Simulation summary

[r²SCAN] NbSnScO6 (space group P4_2nm) (remark: signs depend on the cell's orientation): ionic contribution to the Pockels coefficient r33 = 3.61 pm/V, ionic contribution to the Pockels coefficient r13 = 0.43 pm/V, ionic contribution to the Pockels coefficient r51 = 0.28 pm/V